DFT results

Q: What does DFT (PBEsol) give for Ga3BAsSb2P (Pm, No. 6)?
A: The minimum optical phonon frequency ω_min at the Γ point (imaginary modes negative) is 44.79 cm⁻¹.

Q: What does PET-MAD-S 1.6 (machine-learned potential) give for chalcopyrite CuTlTe2?
A: The minimum optical phonon frequency ω_min at the Γ point (imaginary modes negative) is 44.91 cm⁻¹.

Q: What does DFT-LDA give for Cd2GeSiAs4 (I-4) (at 6 GPa)?
A: The minimum optical phonon frequency ω_min at the Γ point (imaginary modes negative) is 29.89 cm⁻¹.

Q: What does SevenNet-l3i5 (machine-learned potential) give for Mg4ZnSe5 (I-4m2, No. 119)?
A: The minimum optical phonon frequency ω_min at the Γ point (imaginary modes negative) is 48.74 cm⁻¹.

Q: What does r2SCAN meta-GGA give for YIn4As5 (I-4m2, No. 119)?
A: The minimum optical phonon frequency ω_min at the Γ point (imaginary modes negative) is 29.70 cm⁻¹.

Task: estimate the r2SCAN meta-GGA result for Zn5SSe4 (R3m, No. 160).
Answer: minimum optical phonon frequency ω_min at the Γ point (imaginary modes negative) 39.21 cm⁻¹, ⟨ε∞⟩ 6.209 and static refractive index n(0) averaged over directions 2.492

Task: estimate the r2SCAN meta-GGA result for Au2GeSSe2 (Cmc2_1, No. 36).
Answer: minimum optical phonon frequency ω_min at the Γ point (imaginary modes negative) 29.38 cm⁻¹

Q: What does DFT-LDA give for Si3Se4 (Pbam, No. 55) (remark: doubtful: it relaxed to a cell whose proportions differ from the given one's by over 8%)?
A: The minimum optical phonon frequency ω_min at the Γ point (imaginary modes negative) is 47.07 cm⁻¹.

Q: What does r2SCAN meta-GGA give for BiNbO4 (C2/c) (-1% biaxial strain in the (001) plane)?
A: The minimum optical phonon frequency ω_min at the Γ point (imaginary modes negative) is 74.11 cm⁻¹.

Task: estimate the HSE06 hybrid DFT result for Zr2VRh (P4/mmm).
Answer: minimum optical phonon frequency ω_min at the Γ point (imaginary modes negative) 121.7 cm⁻¹

Q: What does DFT (PBEsol) give for GaAlAs2 (P3m1, No. 156)?
A: The minimum optical phonon frequency ω_min at the Γ point (imaginary modes negative) is 61.88 cm⁻¹, the orientation-averaged phonon thermal conductivity at 300 K is 33.98 W/(m K), the phonon thermal conductivity perpendicular to the c-axis at 300 K is 35.77 W/(m K) and the mean phonon thermal conductivity κph at 300 K, excluding phonon-isotope scattering is 34.43 W/(m K).
Experiment gives Al0.5Ga0.5As (alloy, F-43m) a thermal conductivity of 11 W/(m K) (alloy).

Task: estimate the r2SCAN meta-GGA result for Ta2CoRu5 (I4/mmm, No. 139).
Answer: minimum optical phonon frequency ω_min at the Γ point (imaginary modes negative) 64.95 cm⁻¹

Task: estimate the HSE06 hybrid DFT result for Ca2C3 (C2/m, No. 12).
Answer: minimum optical phonon frequency ω_min at the Γ point (imaginary modes negative) 161.3 cm⁻¹

Q: What does PET-OMat-S (machine-learned potential) give for NbRu2 (I4/mmm, No. 139)?
A: The minimum optical phonon frequency ω_min at the Γ point (imaginary modes negative) is 82.11 cm⁻¹.

Task: estimate the PET-OMAD-S (machine-learned potential) result for RbMgSb (P4/nmm, No. 129).
Answer: minimum optical phonon frequency ω_min at the Γ point (imaginary modes negative) 62.69 cm⁻¹

Task: estimate the r2SCAN meta-GGA result for AgAuCuSbSe4 (P222, No. 16) (in the AgAuCuSbTe4 lattice).
Answer: minimum optical phonon frequency ω_min at the Γ point (imaginary modes negative) -81.59 cm⁻¹

Q: What does r2SCAN meta-GGA give for LiAgIn2S4 (I-4, No. 82)?
A: The minimum optical phonon frequency ω_min at the Γ point (imaginary modes negative) is 52.21 cm⁻¹, the ⟨ε∞⟩ is 5.411 and the static refractive index n(0) averaged over directions is 2.326.

Q: What does MACE-MPA-0 (machine-learned potential) give for MgSbSe2I (C2/m, No. 12)?
A: The minimum optical phonon frequency ω_min at the Γ point (imaginary modes negative) is 37.77 cm⁻¹.

Q: What does r2SCAN meta-GGA give for CsRbH2 (R3m, No. 160)?
A: The minimum optical phonon frequency ω_min at the Γ point (imaginary modes negative) is 42.65 cm⁻¹, the ⟨ε∞⟩ is 2.804, the static refractive index n(0) averaged over directions is 1.675 and the birefringence (ne − no) is 0.024.

Q: What does DFT (PBEsol) give for Hg3ZnS2Te2 (Pmm2, No. 25)?
A: The minimum optical phonon frequency ω_min at the Γ point (imaginary modes negative) is 11.87 cm⁻¹.

Task: estimate the r2SCAN+D3(BJ) result for Bi2OS2 (P4/nmm).
Answer: minimum optical phonon frequency ω_min at the Γ point (imaginary modes negative) 24.72 cm⁻¹

Task: estimate the HSE06 hybrid DFT result for La2CSe (P6_3/mmc, No. 194).
Answer: minimum optical phonon frequency ω_min at the Γ point (imaginary modes negative) -142.7 cm⁻¹

Task: estimate the SevenNet-0 (machine-learned potential) result for Bi3Se3O (P6_3/m, No. 176).
Answer: minimum optical phonon frequency ω_min at the Γ point (imaginary modes negative) -27.89 cm⁻¹

Q: What does PET-OMat-S (machine-learned potential) give for ScPtCuTl (F-43m, No. 216)?
A: The minimum optical phonon frequency ω_min at the Γ point (imaginary modes negative) is 61.17 cm⁻¹.

Task: estimate the optPBE-vdW result for Mn2GaSi (P4/mmm, No. 123).
Answer: minimum optical phonon frequency ω_min at the Γ point (imaginary modes negative) 119.6 cm⁻¹

Task: estimate the PET-OMat-S (machine-learned potential) result for Sr2Cr2O5 (Pmmm, No. 47).
Answer: minimum optical phonon frequency ω_min at the Γ point (imaginary modes negative) -85.44 cm⁻¹

Task: estimate the rev-vdW-DF2 result for ZrPtS2Te2 (P3m1).
Answer: minimum optical phonon frequency ω_min at the Γ point (imaginary modes negative) 24.61 cm⁻¹

Task: estimate the DFT (PBEsol) result for RbAsS2 (Cc, No. 9) (under biaxial strain of +1% in the (010) plane).
Answer: minimum optical phonon frequency ω_min at the Γ point (imaginary modes negative) 29.32 cm⁻¹, ⟨ε∞⟩ 4.320 and static refractive index n(0) averaged over directions 2.079

Task: estimate the DFT (PBEsol) result for WRuCoNi (Pmmm, No. 47).
Answer: minimum optical phonon frequency ω_min at the Γ point (imaginary modes negative) 128.6 cm⁻¹

Task: estimate the r2SCAN meta-GGA result for kotulskite (palladium monotelluride) (P6_3/mmc, No. 194).
Answer: minimum optical phonon frequency ω_min at the Γ point (imaginary modes negative) 71.88 cm⁻¹

Task: estimate the DFT (PBEsol) result for Ca2Rh2Sb (C2/c, No. 15).
Answer: minimum optical phonon frequency ω_min at the Γ point (imaginary modes negative) 83.88 cm⁻¹

Q: What does r2SCAN meta-GGA give for Rb2CdF4 (I4/mmm, No. 139)?
A: The minimum optical phonon frequency ω_min at the Γ point (imaginary modes negative) is 57.87 cm⁻¹, the ⟨ε∞⟩ is 2.156, the static refractive index n(0) averaged over directions is 1.468 and the birefringence (ne − no) is -0.002.